Computed values

Q: What does band alignment in G0W0 (on r²SCAN's bands) give for the (001) surface of SrCaGe (Pnma, No. 62) (remark: about 0.4 eV more on a face of like energy)?
A: The G0W0 ionization potential of the most stable surface is 2.98 eV and the surface EA (G0W0) is 1.97 eV.